Ti6Sn2N in I4/mmm by r²SCAN (remark: the magnetic order is undecided) → magnetic moment 0.00 μB per formula unit
In4SnSe2S6 in Cm by r²SCAN → total spin moment per formula unit 0.00 μB
orthorhombic Ba2(CN2)F2 in #42 by r²SCAN → net magnetic moment 0.00 μB/formula unit
rhombohedral AgNiCl3 in #148 by r²SCAN → magnetic moment per formula unit 0.00 μB
orthorhombic La(CN2)Cl in #62 by r²SCAN → net magnetic moment 0.00 μB per formula unit
monoclinic BeAl4S7 in #9 by r²SCAN → magnetic moment 0.00 μB/formula unit
3R-copper(I) ferrite by r2SCAN+U+rVV10 → total spin moment per formula unit 0.00 μB
orthorhombic Rb2SrBr4 in #55 by r2SCAN+rVV10 → magnetic moment per formula unit 0.00 μB
trigonal CaMoAsO6 in #149 by PBEsol → total magnetic moment per formula unit 0.23 μB
KZnP in P-6m2 by LAK → magnetic moment per formula unit 0.00 μB
rhombohedral Mg15MnSi8O32 in #166 by r2SCAN0 (remark: the magnetic order is undecided) → net moment per formula unit 5.00 μB
LiV8O12 in Cc by r2SCAN+U → magnetic moment per formula unit 0.00 μB